DFT results

Crystal & Symmetry & Functional & Calculated least direct gap [eV] \\
\hline
K$_2$BiTaO$_6$ & Cmmm & HSE06 hybrid DFT & 0.92 \\
Tl2SnBr6 & Fm-3m & HSE06 hybrid DFT & 2.06 \\